{"formula": "Ag2Zn3F8", "sg": "C2/m", "case": "small hole polaron", "xc": "r2SCAN", "trapping energy [eV]": 1.35, "level above valence band [eV]": 2.82, "distortion energy [eV]": 1.47, "hopping barrier [eV]": 0.43}
{"formula": "hexagonal Rb3Sb", "sg": "P63/mmc", "case": "self-trapped electron", "xc": "r²SCAN+rVV10", "remark": "no self-trapped carrier was found", "trapping energy [eV]": 0.00}
{"formula": "Mg2B24C", "sg": "P-4n2", "case": "self-localized electron", "xc": "r2SCAN", "remark": "no self-trapped carrier was found", "trapping energy [eV]": 0.00}
{"formula": "LiCl·H2O", "sg": "Cmcm", "case": "small hole polaron", "xc": "r2SCAN", "trapping energy [eV]": 1.30, "level above valence band [eV]": 3.30, "distortion energy [eV]": 2.00, "hopping barrier [eV]": 0.29}